Computed values

With r2SCAN+rVV10 with HSE06 band edges, we obtain for K$_{3}$P(10$\bar{1}$0) on a ScAlN$_{2}$(100) [wurtzite (11-20)] substrate a VBO (K$_{3}$P − ScAlN$_{2}$) of 2.03 eV and a CBO (K$_{3}$P − ScAlN$_{2}$) of -1.31 eV.